First-principles data

## SbSe2 (space group C2/m), sheet, 2L
HSE06+D3 results
calculated band gap: 1.55 eV

## Ga5P4Sb (space group R3m)
r2SCAN+rVV10 results
calculated band gap: 0.23 eV

## RbNaZn2P2 (space group P-3m1)
r2SCANh+SOC results
calculated band gap: 1.78 eV

## IrNiCrW (space group Pmmm)
r2SCAN results
calculated band gap: 0.00 eV

## Ta4Se3S5 (space group Cm), Cm order with 58% unlike pairs
HISS+SOC results
calculated band gap: 0.00 eV

## Li2HfB2O6 (space group P-3)
HSE06 results
calculated band gap: 6.98 eV

## Mo2CeLaO8 (space group I-4)
HSE06 results
calculated band gap: 1.64 eV

## In2Pu (space group Cmmm), (100)-plane biaxial strain: +1.5%
TASK results
remark: not the ground state
calculated band gap: 0.00 eV